Computed values

NdAg2Ge2 (space group I4/mmm); r2SCAN meta-GGA; ħω_p 4.32 eV; root-mean-square Fermi velocity 8.42 ×10⁵ m/s; ρ$_{0}$ × λ 22.9 ×10⁻¹⁶ Ω m²; lowest Drude plasma frequency 3.84 eV; largest intraband plasma frequency 4.55 eV; resistivity × MFP along the best axis 22.2 ×10⁻¹⁶ Ω m²
O$_{66.67}$Hf$_{33.33}$ glass, Na$_{\mathrm{Hf}}$ center, mean of the individual site values; HSE06 hybrid DFT (remark: this method missed its lab check; a learned potential made the glass); vertical trap level above the valence band edge for q = -2 → -3 3.16 eV; vertical charge transition level below the CBM, charge -2 to -3 2.46 eV
hexagonal-diamond germanium, Li$_{\mathrm{i}}$ center, at the defect's most favorable μ limit; r2SCAN with HSE06 band edges; defect formation energy E^f for a mid-gap Fermi level 0.63 eV
Fe3GaZn2 (space group P4/mmm); DFT-LDA (remark: doubtful: it relaxed to a cell whose proportions differ from the given one's by over 8%; without LO-TO splitting); highest Γ-point phonon frequency 285 cm-1
rhombohedral Na$_{2}$ScO$_{6}$Cl (space group R$\bar{3}$); HSE06 hybrid DFT; lowest zone-centre optic mode frequency (negative when imaginary) 67.86 cm-1
monoclinic Ti$_{6}$Si$_{3}$N$_{2}$ (space group C2/m); PET-MAD-S 1.6 (machine-learned potential); volume 13.8 Å³/atom
RbScO2 (space group P63/mmc); AFQMC on cohesion (against r2SCAN); AFQMC correction to the cohesive energy -0.04 eV atom⁻¹
amorphous Ga0.9Al0.1O1.09N0.27 on GaN; r2SCAN with hybrid band edges (remark: a learned potential made the glass; this method failed a lab check: barrier for electrons); conduction band offset (CBO, Ga$_{0.9}$Al$_{0.1}$O$_{1.09}$N$_{0.27}$ minus GaN) 0.285 eV
monoclinic Sr$_{2}$ZnMoO$_{6}$ (space group C2/m); r2SCAN meta-GGA; density-of-states mass of conduction electrons 2.7 mₑ; conduction-band effective DOS at 300 K 1.1e+20 cm⁻³; ΔE to next CB 0.41 eV; effective mass of holes 1.0 mₑ; density of states effective mass of holes 3.6 mₑ; N$_{v}$ at 300 K 1.7e+20 cm⁻³
rhombohedral RbReCl$_{6}$ (space group R$\bar{3}$), with the lattice vectors of CsReCl$_{6}$; r2SCAN+D3(BJ)-ATM; magnetic moment per atom 0.25 μB/atom
LiHgPu2O8 (space group Cmmm); r2SCAN+U; energy above the convex hull 127 meV/atom; density 8.19 g/cm³
monoclinic Pb$_{2}$Br$_{3}$F (space group C2/m); r2SCAN shifted to the HSE06 gap + spin-orbit coupling; static refractive index n(0) 2.21; electronic contribution to the dielectric constant 4.86; real part of the complex refractive index at 589 nm 2.33; birefringence in the long-wavelength limit 0.016; double refraction for 589 nm light 0.019; Abbe number 12
cubic Nb$_{6}$NiGa (space group Pm$\bar{3}$); r2SCAN meta-GGA; bulk elastic modulus 181 GPa
Rb2PdSe2 (space group Immm); GGA-PBEsol; volume 28.6 Å³/atom
orthorhombic CaGdCuTeSe$_{2}$ (space group Cmcm); HSE06 hybrid DFT; calculated electronic band gap 1.43 eV
B27 titanium monosilicide; revPBE; formation energy -0.75 eV atom⁻¹; vs lab value: formation enthalpy -39.2 kcal/mol (298 K)
rhombohedral RbScSSe (space group R3m), with the lattice vectors of KScSSe; GGA-PBEsol; polycrystalline shear modulus in the Voigt-Reuss-Hill approximation 33.75 GPa; isotropic Young's modulus in the Voigt–Reuss–Hill (VRH) scheme 85.51 GPa; stiffness matrix element C11 101.7 GPa; stiffness matrix element C12 32.20 GPa; stiffness matrix element C13 43.46 GPa
RhNi3 (space group Pm-3m), (111) surface, 8.2 Å film; GGA-PBEsol (remark: doubtful); density of states within about 0.2 eV of the Fermi energy 1.748 states/eV per atom
tetragonal CaLa$_{2}$Pt$_{2}$ (space group P4/mbm); r2SCAN meta-GGA; Ca 3d partial density of states at the Fermi level per eV per Ca atom 0.52; La 5d partial density of states at the Fermi level per eV per La atom 1.01; La 4f partial density of states at the Fermi level per eV per La atom 0.12; Pt 5d partial density of states at the Fermi level per eV per Pt atom 0.12
triclinic Fe$_{2}$Ti$_{3}$Sb(PO$_{4}$)$_{6}$ (space group P1); r2SCAN+U; per-atom electron population of the occupied Sb(5p) states 1.3; barycentre of the filled part of the Sb 5p band referenced to the valence band edge E$_{v}$ -6.44 eV; per-atom electron population of the occupied P(3p) states 1.0; barycentre of the filled part of the P 3p band referenced to the valence band edge E$_{v}$ -7.35 eV; per-atom electron population of the occupied O(2p) states 5.0; barycentre of the filled part of the O 2p band referenced to the valence band edge E$_{v}$ -5.14 eV
cubic CaSe(100)/cubic BaZrO$_{3}$(100) interface; r2SCAN+rVV10; work of separation per unit area 1.35 J/m^2; shortest nearest-neighbour distance across the interface 2.71 Å; interface dipole (ID) 0.87 eV
Zr3CoAl3Sn2 (space group P-62m); r2SCAN meta-GGA; electronic density of states at the Fermi level N(E$_{F}$) 0.35 per eV per atom
ZnSiAsP (space group Cc), (11-1) surface; r2SCAN meta-GGA; surface energy σ 0.96 J/m^2
rhombohedral Ti$_{6}$VIn (space group R$\bar{3}$m); r2SCAN meta-GGA; real part of the dielectric constant at a wavelength of 633 nm 6.0; optical dielectric constant (imaginary part, 633 nm) 21
GaP0.25Sb0.75/ZnSe0.625Te0.375 on InP(110); HSE06 + spin-orbit coupling (remark: this method failed a lab check: barrier for electrons); CBO (ZnSe$_{0.625}$Te$_{0.375}$ − GaP$_{0.25}$Sb$_{0.75}$) -0.142 eV
tetragonal Zr$_{4}$IrCu (space group P4/mmm); r2SCAN meta-GGA; calculated electronic band gap 0.00 eV
Mg5CdS6 (space group C2/m); Boltzmann equation in r2SCAN; anisotropy factor κ$_{lat}$(max)/κ$_{lat}$(min) at T = 300 K from the BTE with the r2SCAN meta-GGA 1.16; smallest principal value of the lattice thermal conductivity tensor at 300 K calculated with the r²SCAN functional 4.20 W m⁻¹ K⁻¹; mean phonon Γ/ω at 300 K (r2SCAN BTE) 2.38 %; average lattice thermal conductivity at 300 K from the Boltzmann transport equation with r2SCAN 4.45 W m⁻¹ K⁻¹
tetragonal Sr$_{2}$Zn$_{3}$Ga$_{4}$Al (space group P$\bar{4}$m2); r2SCAN meta-GGA; 11 component of the elastic stiffness tensor in Voigt notation 116 GPa; 12 component of the elastic stiffness tensor in Voigt notation 10.1 GPa; 13 component of the elastic stiffness tensor in Voigt notation 46.6 GPa; 33 component of the elastic stiffness tensor in Voigt notation 105 GPa; 44 component of the elastic stiffness tensor in Voigt notation 46.6 GPa; 66 component of the elastic stiffness tensor in Voigt notation 36.8 GPa
triclinic KSeO$_{4}$F (space group P$\bar{1}$); HSE06+BSE; binding energy E$_{bind}$ of the lowest momentum-direct exciton 4.401 eV; E$_{X}$ (lowest bright state) 3.392 eV
R-3m Ba3Nb2O8(0001) on Fm-3m GeTe(100); r2SCAN+rVV10 with HSE06 band edges; VBO (Ba$_{3}$Nb$_{2}$O$_{8}$ − GeTe) -1.81 eV; CBO (Ba$_{3}$Nb$_{2}$O$_{8}$ − GeTe) 4.09 eV
tetragonal Ba$_{2}$IrZnN (space group P4/mmm), uniaxial [110] strain of +1%; N12 (remark: without LO-TO splitting); highest Γ-point phonon frequency 855 cm-1
monoclinic SrReN$_{3}$ (space group C2/c); r2SCAN meta-GGA; energy offset between the first and second valence bands 0.00 eV